1. Ga10CuLa3 (No. 47): r²SCAN E_f -0.62 eV per atom
2. Pd3Pt5 (No. 166): SevenNet-0 (machine-learned potential) G_Hill 49.46 GPa, Hill-averaged Young's modulus 137.5 GPa, c11 301.4 GPa, c12 175.2 GPa, c13 152.3 GPa, c33 315.4 GPa
3. RhGaZn3O6 (No. 160): r²SCAN (remark: signs depend on the cell's orientation) d31 coefficient for second-harmonic generation 2.65 pm/V, d22 coefficient for second-harmonic generation 0.60 pm/V, d33 coefficient for second-harmonic generation -0.01 pm/V
4. dibarium silicide (Ba2Si) (No. 62): r²SCAN one-dimensional rms displacement of Ba atoms at 298 K 0.145 angstrom, one-dimensional rms displacement of Si atoms at 298 K 0.138 angstrom
5. Y5Sn2Bi2 (Cmce): r2SCAN+rVV10 plasma frequency ω_p 1.55 eV, rms Fermi velocity ⟨v_F²⟩^(1/2) 2.11 ×10⁵ m/s, ρ_0 × λ 49.0 ×10⁻¹⁶ Ω m², plasma frequency along the direction where it is lowest 1.06 eV, maximum plasma frequency 1.78 eV, figure of merit ρλ along the optimal transport axis 38.4 ×10⁻¹⁶ Ω m²
6. TaNiAl (F-43m): r²SCAN volume per atom 15.7 Å³ per atom
7. Zr5Hf (No. 65): r²SCAN density of states at the Fermi level 1.43 per eV per atom
8. Sc8RhSn2 (Immm), 119Sn Mössbauer spectrum: r²SCAN isomeric shift of Sn referred to CaSnO3 or SnO2 1.55 mm/s, quadrupolar splitting for Sn 0.32 mm/s, electric field gradient (EFG) V_zz at tin nuclei -3.70 ×10²¹ V/m², tin electric field gradient (EFG) asymmetry parameter 0.57